Computed values

[r²SCAN] orthorhombic Cu₄SnS₄: unit cell volume = 658.1 Å³, number of formula units Z = 4
[r²SCAN] Ag2 Cu2 Ti3 Zr1 (space group I4mm, no. 107): unit cell volume = 260.9 Å³, number of formula units Z = 2, volume per atom = 16.31 Å³
[GGA-PBEsol] CoCu3 (space group P4/mmm): unit cell volume (Z = 1) = 44.75 Å³
[PET-OMAD-S (machine-learned potential)] B1 N2 Sc1 (space group P3m1, no. 156): unit cell volume (Z = 1) = 39.94 Å³
[r²SCAN] Y3Zn2Al2Si4P (space group R3m): unit cell volume (hexagonal axes, Z = 3) = 731.5 Å³
[r²SCAN] Ga3 Sc2 (space group Fdd2, no. 43): unit cell volume (Z = 8) = 731.6 Å³
[HSE06+D3] In1 P2 S6 Sc1 (space group P3̄, no. 147): unit cell volume = 451.2 Å³, number of formula units Z = 2
[r²SCAN+rVV10] VSn3S5Se3 (space group Pm): unit cell volume (Z = 1) = 278.7 Å³
[r²SCAN] Ag1 Al1 Cu1 Nb1 (space group P4mm, no. 99): unit cell volume (Z = 1) = 60.96 Å³
[SOGGA11-X] TeO3 (space group R-3c): unit cell volume (hexagonal axes, 24 atoms) = 273.1 Å³
[r²SCAN] As3 Au1 Ba2 Pt4 (space group P4̄m2, no. 115): unit cell volume = 213.9 Å³, number of formula units Z = 1, volume per atom = 21.39 Å³
[optB88-vdW] Ge1 O8 Si3 (space group C2, no. 5): unit cell volume = 312.1 Å³, number of atoms in the cell = 24, volume per atom = 13.00 Å³
[PET-OMAD-S (machine-learned potential)] B2 TiRu (space group Pm-3m): unit cell volume (2 atoms) = 28.21 Å³
[r²SCAN] Al5 Ni2 Ru3 (space group P4/mmm, no. 123): unit cell volume (Z = 1) = 127.2 Å³
[GGA-PBEsol] N1 O1 Sc1 Ta1 (space group P6̄m2, no. 187): unit cell volume (Z = 2) = 85.95 Å³
[GGA-PBE] A15 Nb₃In: unit cell volume (8 atoms) = 150.5 Å³